Simulation summary

When AlAs(001) with a CoAl overlayer is calculated with r²SCAN with HSE06 band edges (remark: this method failed a lab check: a barrier's change between two contacts on one III–V crystal; this method failed a lab check: a barrier's change between two nitrides or other such compounds on Si or Ge), the E$_{c}$ − E$_{F}$ at the interface is 0.97 eV and the E$_{F}$ − E$_{v}$ at the interface is 1.02 eV.
We ran r2SCAN meta-GGA on TaMnB$_{2}$ in Pnma, No. 62 and found that its highest spin moment in any atom-centred sphere is 1.60 μ_B, its average spin splitting in the highest 1 eV of occupied states is 0.072 eV, its mean spin-splitting energy over the first 1 eV of the unoccupied bands is 0.073 eV, its maximum current spin polarization is 25 % and its energy of the most stable non-altermagnetic spin configuration with respect to the most stable altermagnetic one is 7.0 meV per magnetic atom.
When V6InSb in Pm-3 is calculated with r2SCAN meta-GGA, the C$_{abs}$/V of a small sphere in water (400–700 nm) is 11 μm²/μm³ and the C$_{abs}$/V of a small sphere in water (700–1350 nm) is 3.9 μm²/μm³.
When YAuS$_{2}$ in Pnma, No. 62 is calculated with r2SCAN meta-GGA, the hydrostatic pressure coefficient of the energy gap is -30.1 meV/GPa, the calculated volume deformation potential of the band gap a$_{V}$ is 1.56 eV, the calculated derivative of the smallest direct gap with respect to ln V is 1.52 eV and the bulk modulus is 52.0 GPa.
When $\mathrm{N_{Se}}$ in GeSiSe$_{3}$ in C2/m, No. 12 (Wyckoff 4i, x = 0.15, y = 0, z = 0.59, growth conditions giving the defect its lowest formation energy) is calculated with r²SCAN+rVV10 with HSE06 band edges, the defect formation energy with E$_{F}$ halfway between the VBM and CBM is 1.92 eV.
We ran r2SCAN meta-GGA on SrNbWO$_{6}$ in P4$_{2}$/mmc, No. 131 and found that its D$_{calc}$ is 6.32 g/cc, its formation energy with respect to competing phases is 45 meV/atom, its cohesive energy is 6.53 eV per atom and its density of states at the Fermi level is 0.18 per eV per atom.
We ran r²SCAN+rVV10 on Zr$_{3}$TiBi$_{4}$ in Pmmn, No. 59 and found that its volume per atom is 24.8 Å³ per atom.
When Fe$_{3}$Co in Pmma, No. 51 is calculated with r2SCAN meta-GGA, the log-log slope of magnetic moment versus volume is 0.47 and the bulk modulus is 192 GPa.
We ran r2SCAN meta-GGA on SrCu3Se3 in R-3 and found that its reflectivity (450 nm) is 22 %, its reflectivity (550 nm) is 16 %, its reflectivity (633 nm) is 15 % and its reflectivity (650 nm) is 15 %.
We ran r²SCAN + spin-orbit coupling on Li2GaAlTe4 in I-4 and found that its SOC-induced split-off energy of the valence band is 0.85 eV, its spin splitting of the valence band is 6 meV, its linear-in-k valence-band spin-splitting parameter is 0.22 eV Å, its SOC-induced conduction-band spin splitting is 0.00 meV and its conduction band spin splitting parameter α$_{c}$ is 0.09 eV Å.
When CsLiTeBr6 in P312 is calculated with DFT (PBEsol), the volume per atom is 37.9 Å³ per atom.
When RuPSe in P2$_{1}$/c, No. 14 is calculated with HSE06 hybrid DFT, the calculated bandgap energy is 0.95 eV.